{"compound": "Co2NiIn", "space_group": "I4/mmm", "method": "PBE", "remark": "another spin order may be lower", "magnetic moment per formula unit [μB]": 3.33}
{"compound": "V2GeO5", "space_group": "Cmc21", "method": "r²SCAN", "magnetic moment per formula unit [μB]": 0.00}
{"compound": "chalcopyrite ZnSiAs2", "space_group": "I-42d", "method": "r²SCANh", "magnetic moment per formula unit [μB]": 0.00}
{"compound": "Pb2TiVO6", "space_group": "P4/mmm", "method": "LDA+U", "remark": "another spin order may be lower", "magnetic moment per formula unit [μB]": 1.0}
{"compound": "Li5Zn2Si", "space_group": "P-6m2", "method": "PBE", "magnetic moment per formula unit [μB]": 0.00}
{"compound": "NiPtF6", "space_group": "R-3", "method": "B1WC", "magnetic moment per formula unit [μB]": 2.0}
{"compound": "ScZrTa4C4", "space_group": "R-3m", "method": "r²SCAN", "magnetic moment per formula unit [μB]": 0.00}
{"compound": "LiAgB2", "space_group": "P3m1", "method": "r²SCAN", "magnetic moment per formula unit [μB]": 0.00}
{"compound": "Pb8Tb18TiI18", "space_group": "Cm", "method": "r²SCAN+rVV10", "remark": "4f moments left out", "magnetic moment per formula unit [μB]": 0.00}
{"compound": "Ba2CaMnO6", "space_group": "Fm-3m", "method": "LAK", "remark": "another spin order may be lower", "magnetic moment per formula unit [μB]": 2.51}
{"compound": "quadruple perovskite CeCu3Cr4O12", "method": "r²SCAN+U", "remark": "the magnetic order is undecided", "magnetic moment per formula unit [μB]": 0.99}
{"compound": "Cu16In8Al7ReS32", "space_group": "P-4", "method": "r²SCANh", "magnetic moment per formula unit [μB]": 0.00}
{"compound": "MgCrNiO4", "space_group": "Pmmn", "method": "PBE+U", "remark": "another spin order may be lower", "magnetic moment per formula unit [μB]": 4.00}
{"compound": "Nb4TcRu3", "space_group": "Im-3m", "method": "PBE", "magnetic moment per formula unit [μB]": 0.00}
{"compound": "GdO2", "space_group": "C2/m", "method": "PBEsol+U", "remark": "other calculations of this phase find no net moment", "magnetic moment per formula unit [μB]": 7.00}
{"compound": "NaBaBi", "space_group": "P-62m", "method": "r²SCAN", "magnetic moment per formula unit [μB]": 0.00}